NbPd2 in Immm, dilute Cu solute by r²SCAN (remark: it replaces Pd) -> solution energy referenced to the solute chemical potential at saturation 0.01 eV, volume change -2.4 Å³ per solute atom